At the r²SCAN level, SRO (#186) shows a quadrupole coupling size (Ru) of 114 MHz, a highest NQR line (Ru) of 34.3 MHz, a field gradient Vzz (O) of -6.71 ×10²¹ V/m², a field gradient's asymmetry (O) of 0.52, a quadrupole coupling size (O) of 4.16 MHz and a highest NQR line (O) of 1.19 MHz. At the r²SCAN+rVV10 level, Ba4GaBi4 (#137) shows a quadrupole coupling size (Ga) of 2.52 MHz, a highest NQR line (Ga) of 1.26 MHz, a field gradient Vzz (Bi) of 55.7 ×10²¹ V/m², a field gradient's asymmetry (Bi) of 0.17, a quadrupole coupling size (Bi) of 569 MHz and a highest NQR line (Bi) of 94.5 MHz. At the r²SCAN+rVV10 level, La2Cu2I (#187) shows a quadrupole coupling size (I) of 136 MHz and a highest NQR line (I) of 40.8 MHz. At the r²SCAN level, CaSc2SiN4 (#63) shows a quadrupole coupling size (Sc) of 14.9 MHz, a highest NQR line (Sc) of 3.17 MHz, a field gradient Vzz (Si) of -3.77 ×10²¹ V/m² and a field gradient's asymmetry (Si) of 0.07. According to r²SCAN, Sc3Hf2Co2 (#12) has a quadrupole coupling size (Co) of 68.2 MHz and a highest NQR line (Co) of 14.0 MHz. At the r²SCAN level, SmPd2Ga2 (#139) shows a quadrupole coupling size (Ga) of 3.28 MHz and a highest NQR line (Ga) of 1.64 MHz. According to r²SCAN, Ag4Bi3InS8 (#166) has a quadrupole coupling size (In) of 14.8 MHz and a highest NQR line (In) of 2.43 MHz. According to r²SCAN, LaTiN2 (P4/nmm) has a quadrupole coupling size (Ti) of 11.1 MHz and a highest NQR line (Ti) of 2.38 MHz. According to r²SCAN, Ca2NiPt4Ge3 (#115) has a quadrupole coupling size (Ni) of 14.1 MHz and a highest NQR line (Ni) of 7.07 MHz. At the r²SCAN+rVV10 level, Na2LiTlBr4 (Cmcm) shows a quadrupole coupling size (Li) of 0.0069 MHz, a highest NQR line (Li) of 0.0035 MHz, a field gradient Vzz (Tl) of 2.72 ×10²¹ V/m² and a field gradient's asymmetry (Tl) of 0.74. According to r²SCAN+rVV10, Y8SiTe3S3 (#166) has a quadrupole coupling size (S) of 1.25 MHz and a highest NQR line (S) of 0.715 MHz. At the r²SCAN level, CaInGe (C2/m) shows a quadrupole coupling size (In) of 96.7 MHz, a highest NQR line (In) of 15.2 MHz, a field gradient Vzz (Ge) of 8.49 ×10²¹ V/m², a field gradient's asymmetry (Ge) of 0.20, a quadrupole coupling size (Ge) of 40.2 MHz and a highest NQR line (Ge) of 6.69 MHz. According to r²SCAN, ZrNi2Pd (#123) has a quadrupole coupling size (Ni) of 15.5 MHz, a highest NQR line (Ni) of 8.30 MHz, a field gradient Vzz (Pd) of -7.38 ×10²¹ V/m², a field gradient's asymmetry (Pd) of 0.00, a quadrupole coupling size (Pd) of 118 MHz and a highest NQR line (Pd) of 35.3 MHz. According to r²SCAN+rVV10, KSrBr3 (#148) has a quadrupole coupling size (Sr) of 4.42 MHz, a highest NQR line (Sr) of 0.737 MHz, a field gradient Vzz (Br) of -3.81 ×10²¹ V/m², a field gradient's asymmetry (Br) of 0.44, a quadrupole coupling size (Br) of 28.4 MHz and a highest NQR line (Br) of 14.7 MHz. According to r²SCAN, Mg2Hf4Zr (#65) has a quadrupole coupling size (Zr) of 14.7 MHz and a highest NQR line (Zr) of 4.38 MHz. According to r²SCAN+rVV10, Cs2InSbI6 (#148) has a quadrupole coupling size (In) of 8.90 MHz, a highest NQR line (In) of 1.48 MHz, a field gradient Vzz (I) of 45.6 ×10²¹ V/m², a field gradient's asymmetry (I) of 0.01, a quadrupole coupling size (I) of 759 MHz and a highest NQR line (I) of 228 MHz.